Calculated properties

PBEsol run on rock-salt NaI finished: cell volume (Z = 4) = 263.1 Å³
PBEsol run on Ge2BiIn3Te8 [Pm] finished: conventional cell volume = 405.7 Å³, number of atoms in the cell = 14, volume per atom = 28.98 Å³
PBEsol run on NaLiTa2O6 [R3] finished: volume of the conventional unit cell (hexagonal axes) = 360.2 Å³, number of formula units Z = 3, volume per atom = 12.01 Å³
PET-OMat-S (machine-learned potential) run on In₅P₂Sb₃ [Imm2] finished: unit-cell volume (20 atoms) = 643.1 Å³, volume per atom = 32.15 Å³
PBEsol run on iron gallium silicide Fe₅Ga₂Si [I4/mmm] finished: conventional cell volume (16 atoms) = 174.9 Å³, volume per atom = 10.93 Å³
PBEsol run on LaHg2Al [Fm-3m] finished: cell volume V (16 atoms) = 377.4 Å³
r2SCAN run on Ca2Pt3InSi4 [P-4m2] finished: volume of the unit cell (Z = 1) = 182.6 Å³, volume per atom = 18.26 Å³
r²SCAN, at 300 K with vibrations run on zircon-type DyVO₄ finished: volume of the conventional unit cell = 319.9 Å³, number of formula units Z = 4
optB86b-vdW run on zirconium niobium molybdenum nitride ZrNbMoN₃ [P-3m1] finished: volume of the conventional unit cell = 130.6 Å³, number of formula units Z = 2
PBE run on K2NiF4-type Rb₂MgF₄ finished: cell volume (14 atoms) = 239.5 Å³, volume per atom = 17.11 Å³
r²SCAN+U run on MnFeCrTcO6 [R3] finished: volume of the conventional unit cell (hexagonal axes) = 314.7 Å³, number of atoms in the cell = 30
MACE-MPA-0 (machine-learned potential) run on BaHfSn2O7 [C2] finished: volume of the unit cell (Z = 2) = 365.2 Å³, volume per atom = 16.60 Å³
r²SCAN+U run on Sr₇CrTa₄V₄O₂₄ [P2/c] finished: unit cell volume (Z = 2) = 979.2 Å³, volume per atom = 12.24 Å³
PET-OMAD-S (machine-learned potential) run on ScAlN2 [P-6m2] finished: volume of the conventional unit cell = 46.41 Å³, number of formula units Z = 1
GFN1-xTB (tight binding) run on Cu2MgCl4 [Fmm2] finished: cell volume V (Z = 4) = 656.7 Å³
MACE-MPA-0 (machine-learned potential) run on Nb₃Al₂Mo₃ intermetallic [Immm] finished: unit-cell volume (16 atoms) = 264.3 Å³, volume per atom = 16.52 Å³
TPSS run on AgAu₂ intermetallic [Cmmm] finished: cell volume V (6 atoms) = 106.6 Å³
LDA run on rhombohedral LaFeO₃ (remark: doubtful) finished: conventional cell volume (hexagonal axes, 30 atoms) = 322.6 Å³
SevenNet-0 (machine-learned potential) run on Sr₄CdCuP₂As₂ [Cm] finished: unit-cell volume = 556.9 Å³, number of atoms in the cell = 20, volume per atom = 27.84 Å³
PBE run on Y₂Zn₂Ge₂Te [R-3m] finished: conventional cell volume (hexagonal axes) = 488.7 Å³, number of formula units Z = 3
r2SCAN run on Y4AsS3 [I4/mmm] finished: conventional cell volume = 352.5 Å³, number of formula units Z = 2
PET-OMat-S (machine-learned potential) run on gallium aluminum nitride GaAlN₂ [R3m] finished: cell volume (hexagonal axes) = 134.3 Å³, number of formula units Z = 3, volume per atom = 11.19 Å³
r²SCAN+D3(BJ) run on C3H3BrN2S3 [P21/m] finished: volume of the unit cell (24 atoms) = 390.8 Å³
HSEsol run on indium aluminum selenide InAl₅Se₈ [C2] finished: conventional cell volume = 705.6 Å³, number of formula units Z = 2, volume per atom = 25.20 Å³
r2SCAN run on ZrTiIr2As2 [Pm] finished: volume of the conventional unit cell = 435.4 Å³, number of atoms in the cell = 24
r2SCAN run on Pd₂GeSi [P2₁/m] finished: unit cell volume = 123.8 Å³, number of atoms in the cell = 8, volume per atom = 15.47 Å³
PBEsol run on WZ AlAs finished: cell volume V (4 atoms) = 91.66 Å³
r2SCAN run on lithium aluminum hafnium nitride LiAlHf₂N₄ [Pc] finished: unit cell volume = 187.8 Å³, number of atoms in the cell = 16, volume per atom = 11.74 Å³
r2SCAN run on ScAgAl₂ intermetallic [Pnma] finished: cell volume (Z = 4) = 286.9 Å³, volume per atom = 17.93 Å³
PBEsol run on Suzuki-type Li₆MgBr₈ finished: cell volume V = 1274 Å³, number of formula units Z = 4
r2SCAN run on Cs3Bi4 [Immm] finished: volume of the conventional unit cell = 723.9 Å³, number of formula units Z = 2
rev-vdW-DF2 run on palladium chloride PdCl₂ [C2/c] finished: cell volume (Z = 4) = 281.2 Å³, volume per atom = 23.43 Å³